Calculated properties

According to r2SCAN meta-GGA, Hf6InSb2 (P-62m) has a ΔEf of -0.39 eV atom⁻¹.